- Ga4Pt3MnSr2 (space group P-4m2): r²SCAN conventional cell volume (Z = 1) 198.8 Å³
- FeLa2NaO6 (space group P2_1/c): r2SCAN+rVV10 volume of the conventional unit cell (20 atoms) 245.0 Å³, volume per atom 12.25 Å³
- Sr2PtH2I2 (space group P-3m1): r2SCAN+rVV10 volume of the unit cell 195.4 Å³, number of atoms in the cell 7, volume per atom 27.91 Å³
- GaAu (space group Cmmm): r²SCAN conventional cell volume 74.50 Å³, number of formula units Z 2
- LiLaS2 (space group R-3m): SevenNet-l3i5 (machine-learned potential) volume of the unit cell (hexagonal axes) 279.1 Å³, number of formula units Z 3, volume per atom 23.26 Å³
- HgSr2N2 (space group I4/mmm): PET-OMAD-S (machine-learned potential) volume of the conventional unit cell (10 atoms) 197.2 Å³
- TiCdLi2O4 (space group I-42m): HSE06 conventional cell volume 191.7 Å³, number of formula units Z 2, volume per atom 11.98 Å³
- Ir2CoCr13 (space group P4/mmm): r²SCAN (remark: doubtful) cell volume (Z = 1) 208.0 Å³